First-principles data

r2SCAN meta-GGA run on Hf4Mn3Ru in P4/mmm finished: σ_abs/V for a small spherical nanoparticle in water at λ = 400–700 nm = 10 μm²/μm³, σ_abs/V for a small spherical nanoparticle in water at λ = 700–1350 nm = 4.9 μm²/μm³
r2SCAN with HSE06 band edges run on rutile germanium(IV) oxide in P4₂/mnm, Si replacing Ge finished: transition level ε(1+/0) measured from the VBM = 0.21 eV, transition level ε(1+/0) measured down from the CBM = 3.52 eV
PET-OMat-S (machine-learned potential) run on Zr2TaTe6 in C2/m, sheet, 1 layer (remark: doubtful: it includes the strain energy of another functional's geometry) finished: enthalpy of formation = -0.70 eV atom⁻¹
mTASK run on CdHgMg₂Se₄ in I-42m finished: calculated bandgap energy = 2.60 eV